LiMgP (Pnma) by DFT (r2SCAN) → unit-cell volume 216.7 Å³, number of formula units Z 4
La4AuSe3 (P2/c, No. 13) by r2SCAN+rVV10 → unit-cell volume 458.7 Å³, number of formula units Z 2
NiFe3O5F (P21/c, No. 14) by r2SCAN+U → unit-cell volume 410.8 Å³, number of atoms in the cell 40
Zr2RuAl3 (P63/mmc, No. 194) by DFT (r2SCAN) → unit-cell volume 205.2 Å³, number of atoms in the cell 12
FrRb3TeSe (I212121, No. 24) by DFT (PBEsol) → unit-cell volume 1156 Å³, number of atoms in the cell 24
Sn2GeSiO8 (Cmm2, No. 35) by PET-OMat-S (machine-learned potential) → unit-cell volume 256.0 Å³, number of formula units Z 2
RbAg3Fe4F12 (Pm, No. 6) by PBE+U → unit-cell volume (Z = 1) 281.8 Å³, volume per atom 14.09 Å³
Y4BiO4I (Cmmm, No. 65) by DFT (r2SCAN) → unit-cell volume 395.4 Å³, number of formula units Z 2, volume per atom 19.77 Å³
YCoNiP2 (I-4m2) by DFT (r2SCAN) → unit-cell volume (Z = 2) 138.6 Å³
NaLiAuBi (Pmmn) by r2SCAN+rVV10 → unit-cell volume 374.1 Å³, number of formula units Z 4, volume per atom 23.38 Å³
BaSrNH (R3m, No. 160) by r2SCAN+rVV10 → unit-cell volume (hexagonal axes, Z = 6) 507.6 Å³, volume per atom 21.15 Å³
SnGe2S4Te2 (Cm) by r2SCAN+rVV10 → unit-cell volume (Z = 2) 426.8 Å³
hexagonal Laves phase Mn2Co3Ge by DFT (r2SCAN) → unit-cell volume (Z = 2) 153.5 Å³
LaAuZn2Si (Imm2) by PET-OMAD-S (machine-learned potential) → unit-cell volume 187.0 Å³, number of formula units Z 2, volume per atom 18.70 Å³
Te5Se (P2) by PBE+D3 → unit-cell volume (6 atoms) 192.2 Å³
KZrF5 (Immm) by PET-MAD-S 1.6 (machine-learned potential) → unit-cell volume 281.2 Å³, number of atoms in the cell 14, volume per atom 20.09 Å³
TaSbBr (P3m1) by rev-vdW-DF2 → unit-cell volume 72.58 Å³, number of atoms in the cell 3
Ir2Ga2B (Immm, No. 71) by DFT (r2SCAN) → unit-cell volume 138.5 Å³, number of atoms in the cell 10
YCrTiO5 (Pbam) by r2SCAN+U → unit-cell volume (Z = 4) 363.5 Å³
PbNbS2 (P63/mmc, No. 194) by DFT (r2SCAN) → unit-cell volume (8 atoms) 177.2 Å³, volume per atom 22.15 Å³
Zn2Sn2AsSb3 (C2, No. 5) by DFT (r2SCAN) → unit-cell volume (16 atoms) 478.8 Å³
Zr3Ta6B2C (C2/m) by DFT (PBEsol) → unit-cell volume (Z = 2) 392.7 Å³
Au6In2Sn (C2/m, No. 12) by PET-MAD-S 1.6 (machine-learned potential) → unit-cell volume (18 atoms) 363.0 Å³
ordered In0.25Ga0.75Sb (P-43m, No. 215) by DFT (LDA) → unit-cell volume 231.8 Å³, number of atoms in the cell 8
MnZrSe3 (P-31c, No. 163) by r2SCAN+rVV10 → unit-cell volume 469.4 Å³, number of formula units Z 4
Ag5Pt2 (I4/mmm, No. 139) by MACE-MPA-0 (machine-learned potential) → unit-cell volume (14 atoms) 240.1 Å³
Y2ZnIn (P4/mmm, No. 123) by PET-MAD-S 1.6 (machine-learned potential) → unit-cell volume 98.29 Å³, number of atoms in the cell 4
V2Pd (P4/nmm, No. 129) by SCAN+rVV10 → unit-cell volume 81.92 Å³, number of atoms in the cell 6, volume per atom 13.65 Å³
Zr2GaC (R3m, No. 160) by DFT (PBEsol) → unit-cell volume (hexagonal axes, 12 atoms) 199.3 Å³
HfSnSe4 (P-1) by vdW-DF-C09 → unit-cell volume (Z = 1) 151.9 Å³, volume per atom 25.31 Å³
Mg7HgTa4O18 (P3) by r2SCAN+rVV10 → unit-cell volume 329.7 Å³, number of formula units Z 1
Mn3Fe5 (Pmm2, No. 25) by DFT (r2SCAN) → unit-cell volume 99.60 Å³, number of formula units Z 1